First-principles data

| Compound | Space group | Functional | Remark | Frequency of the strongest infrared line [cm⁻¹] |
|---|---|---|---|---|
| Ba2Cu3O5 | Cmmm | r2SCAN+U | with a line 83% as strong at 441 cm⁻¹ | 528 |